| crystal | method | surface free energy [J m⁻²] | chemical potential for surface clearing [eV] | avg. surface stress [N/m] | distance in chemical potential to a phase boundary [eV] | segregation energy (E_segr) [eV] |
|---|---|---|---|---|---|---|
| Sb incorporated in Si(001) under H exposure with Δμ(H) = −0.28 eV | VASP (PBE) | 0.538 | -0.947 | 0.485 | 0.16 | -1.31 |